| Formula | Space group | Method | Result |
|---|---|---|---|
| monoclinic Pb6Se5Te | C2/m, #12 | PET-OMAD-S (machine-learned potential) | unit cell volume 702.3 Å³; number of formula units Z 2 |
| MnFe2Ga3 | Cmmm | DFT (PBEsol) | unit cell volume 150.9 Å³; number of atoms in the cell 12 |
| In5AlN6 | R3 | DFT (PBEsol) | unit cell volume (hexagonal axes) 522.4 Å³; number of formula units Z 3 |
| BaIr2Cu | R3m | DFT (r2SCAN) | unit cell volume (hexagonal axes) 272.8 Å³; number of formula units Z 3 |
| rhombohedral GaSSeTl | R3m, #160 | HSE06+D3(BJ) | unit cell volume (hexagonal axes, 24 atoms) 587.7 Å³ |
| hexagonal Ni2SnZr | P6_3/mmc, #194 | DFT (LDA) | unit cell volume (8 atoms) 121.4 Å³ |
| hexagonal CoGa2Hf6 | P-62m, #189 | DFT (LDA) | unit cell volume 162.7 Å³; number of formula units Z 1 |
| monoclinic Fe2Mn2Ni2Pt | C2/m, #12 | MACE-MPA-0 (machine-learned potential) | unit cell volume (Z = 2) 174.9 Å³ |
| cubic AlHf3N | Pm-3m, #221 | DFT (PBE) | unit cell volume (5 atoms) 86.10 Å³; volume per atom 17.22 Å³ |
| Pb2AuI7 | P-1 | SG4 | unit cell volume (10 atoms) 381.6 Å³ |
| hcp Mg | - | CHGNet 0.3.0 (machine-learned potential) | unit cell volume (2 atoms) 45.69 Å³; volume per atom 22.85 Å³ |
| tetragonal CaPd3Sc2 | P4/mmm, #123 | SevenNet-l3i5 (machine-learned potential) | unit cell volume 117.7 Å³; number of atoms in the cell 6 |